crystal & space group & case & theory & remark & result & measured \\
\hline
LaAs2O4I & P4/mmm & - & DFT (PBEsol) & - & near-Fermi-level density of states (DOS, window half-width ≈ 0.2 eV) 0.055 states/eV per atom & - \\
Pt5Si & P-62m & - & HSE06 hybrid DFT & - & near-Fermi-level density of states (DOS, window half-width ≈ 0.2 eV) 0.540 states/eV per atom & - \\
MgAuP & P63/mmc & - & DFT (PBEsol) & - & near-Fermi-level density of states (DOS, window half-width ≈ 0.2 eV) 0.201 states/eV per atom & - \\
AgCu5 & R32 & - & HSE06 hybrid DFT & - & near-Fermi-level density of states (DOS, window half-width ≈ 0.2 eV) 0.249 states/eV per atom & - \\
rutile-type RuO2 & - & strained +2.25% in shear between [100] and [001] & DFT (PBEsol) & - & near-Fermi-level density of states (DOS, window half-width ≈ 0.2 eV) 0.584 states/eV per atom; direction-averaged Drude plasma frequency 3.663 eV; ρ × λ (directional average) 11.55 10⁻¹⁶ Ω m²; energy difference ΔE with respect to the unstrained lattice 1.866 meV atom⁻¹; tangential stress 2.595 GPa & unstrained RuO2 (P42/mnm): plasma energy 5.22 eV (Drude term of Drude-Lorentz fit, bulk) \\
Y2PtAg & P4/mmm & (110) surface, 5.0 Å film & HSE06 hybrid DFT & doubtful & near-Fermi-level density of states (DOS, window half-width ≈ 0.2 eV) 0.747 states/eV per atom & - \\
SbBS & R-3m & - & r2SCAN+rVV10 & - & near-Fermi-level density of states (DOS, window half-width ≈ 0.2 eV) 0.132 states/eV per atom; Hill shear modulus 30.14 GPa; VRH Young's modulus 76.15 GPa; single-crystal elastic constant C11 161.6 GPa; single-crystal elastic constant C12 50.75 GPa; single-crystal elastic constant C13 11.88 GPa & - \\
MnAu8Cu2 & - & (110) film, about 8 Å thick (on the ordered crystal's own axes) & WC & - & near-Fermi-level density of states (DOS, window half-width ≈ 0.2 eV) 0.354 states/eV per atom; spin polarization ratio near the Fermi energy -10.68 %; largest atomic spin magnetic moment 4.124 μ_B & - \\
BaAgSn & P4/nmm & - & r2SCAN+SOC & - & near-Fermi-level density of states (DOS, window half-width ≈ 0.2 eV) 0.647 states/eV per atom & - \\
TiSnS2Se2 & Cm & -0.8% uniaxial strain parallel to [010] & r2SCAN+D3(BJ) & - & near-Fermi-level density of states (DOS, window half-width ≈ 0.2 eV) 0.189 states/eV per atom; energy difference ΔE with respect to the unstrained lattice 0.370 meV atom⁻¹; stress along the uniaxial loading direction (positive for tension) -0.721 GPa & - \\
Pt2Te & P63/mmc & - & DFT (PBEsol) & - & near-Fermi-level density of states (DOS, window half-width ≈ 0.2 eV) 0.468 states/eV per atom; Hill shear modulus 44.88 GPa; VRH Young's modulus 123.9 GPa; single-crystal elastic constant C11 216.2 GPa; single-crystal elastic constant C12 147.4 GPa; single-crystal elastic constant C13 147.6 GPa & - \\
BaZn & Pm-3m & - & HSE06 hybrid DFT & - & near-Fermi-level density of states (DOS, window half-width ≈ 0.2 eV) 0.654 states/eV per atom; mean magnitude of the group velocity on the Fermi surface 6.928 10⁵ m/s & - \\
Y2TaNbPb2 & P-4m2 & - & rev-vdW-DF2 & - & near-Fermi-level density of states (DOS, window half-width ≈ 0.2 eV) 0.981 states/eV per atom & - \\
Cr5W4 & P-3m1 & - & r2SCAN meta-GGA & - & near-Fermi-level density of states (DOS, window half-width ≈ 0.2 eV) 0.582 states/eV per atom & - \\
Nb5Te4 & I4/m & +0.5% biaxial strain in the (001) plane & DFT (PBEsol) & - & near-Fermi-level density of states (DOS, window half-width ≈ 0.2 eV) 0.586 states/eV per atom; energy difference ΔE with respect to the unstrained lattice 0.455 meV atom⁻¹; average in-plane stress (tensile positive) 0.866 GPa & - \\
ZrRhCuIn & - & (110) surface slab, approximately 9 Å thick & HSE06 hybrid DFT & - & near-Fermi-level density of states (DOS, window half-width ≈ 0.2 eV) 0.474 states/eV per atom & - \\
La2RuCu3 & R-3m & - & DFT (PBEsol) & - & near-Fermi-level density of states (DOS, window half-width ≈ 0.2 eV) 0.610 states/eV per atom; Hill shear modulus 26.57 GPa; VRH Young's modulus 73.65 GPa; single-crystal elastic constant C11 138.4 GPa; single-crystal elastic constant C12 111.2 GPa; single-crystal elastic constant C13 75.80 GPa & - \\
Sc2PdSb3 & P-4m2 & - & HSE12s & doubtful & near-Fermi-level density of states (DOS, window half-width ≈ 0.2 eV) 0.454 states/eV per atom & - \\
Mo2AsP & Imm2 & on the lattice of Ta2AsP & HISS & - & near-Fermi-level density of states (DOS, window half-width ≈ 0.2 eV) 0.449 states/eV per atom; mean magnitude of the group velocity on the Fermi surface 4.809 10⁵ m/s & - \\
TiCuAl4 & P4/mmm & - & r2SCAN meta-GGA & - & near-Fermi-level density of states (DOS, window half-width ≈ 0.2 eV) 0.574 states/eV per atom; direction-averaged Drude plasma frequency 4.968 eV; basal-plane Drude plasma energy ħω_p 5.356 eV; Drude ħω_p (c-axis component) 4.082 eV; ρ × λ (directional average) 12.39 10⁻¹⁶ Ω m²; ρλ figure of merit for basal-plane transport 10.79 10⁻¹⁶ Ω m² & - \\
Ru4NiAl5 & C2/m & uniaxial strain ∥ [010]: +3%, transverse dimensions constant & r2SCAN+rVV10 & - & near-Fermi-level density of states (DOS, window half-width ≈ 0.2 eV) 0.447 states/eV per atom; energy difference ΔE with respect to the unstrained lattice 13.17 meV atom⁻¹; stress along the uniaxial loading direction (positive for tension) 10.55 GPa & - \\
HgSnZn2Te4 & C2/m & - & DFT-LDA & - & near-Fermi-level density of states (DOS, window half-width ≈ 0.2 eV) 0.261 states/eV per atom & - \\
CaAu2Sn7 & I4/mmm & - & r2SCAN meta-GGA & - & near-Fermi-level density of states (DOS, window half-width ≈ 0.2 eV) 0.425 states/eV per atom & - \\
Hf3C2N & I4/mmm & - & DFT-LDA & - & near-Fermi-level density of states (DOS, window half-width ≈ 0.2 eV) 0.195 states/eV per atom & - \\